DFT results

* Ba4CuAgO8 (Cmmm): r2SCAN volume of the unit cell 433.1 Å³, number of formula units Z 2
* InTaO4 (F-43m): r2SCAN volume of the unit cell (24 atoms) 705.5 Å³, volume per atom 29.40 Å³
* Mn3Fe2Cr(PO4)6 (P1): r2SCAN+U volume of the unit cell 425.2 Å³, number of atoms in the cell 36
* Ga2AlNAs2 (P3m1): BEEF-vdW volume of the unit cell (12 atoms) 237.2 Å³, volume per atom 19.77 Å³
* HgZnTe2 (P3m1): PET-OMat-S (machine-learned potential) volume of the unit cell (12 atoms) 397.9 Å³, volume per atom 33.16 Å³
* SrZrSe2S (Pnma): r2SCAN+rVV10 volume of the unit cell (20 atoms) 497.4 Å³
* Na2GeMoN4 (I-4): PBEsol volume of the unit cell 226.7 Å³, number of formula units Z 2
* SiC (P3m1): LDA volume of the unit cell (6 atoms) 62.57 Å³
* CdTe: PBEsol volume of the unit cell (8 atoms) 273.3 Å³
* Ba4Ru3O10 (Cmce): rVV10 volume of the unit cell 1032 Å³, number of formula units Z 4
* Ti6Bi2N (P-3m1): PBEsol volume of the unit cell (Z = 1) 147.0 Å³
* Sr6PdN (C2/m): r2SCAN+rVV10 volume of the unit cell 610.7 Å³, number of atoms in the cell 16
* PbTe (P63/mmc): N12 volume of the unit cell 138.6 Å³, number of atoms in the cell 4, volume per atom 34.65 Å³
* Ag2Zn2AlGaSe6 (P1): r2SCAN50 volume of the unit cell 286.3 Å³, number of formula units Z 1
* ZnSnF6 (Fm-3m): LAK volume of the unit cell 508.3 Å³, number of formula units Z 4
* L12 YPd3 (Pm-3m): r2SCAN volume of the unit cell 68.68 Å³, number of atoms in the cell 4, volume per atom 17.17 Å³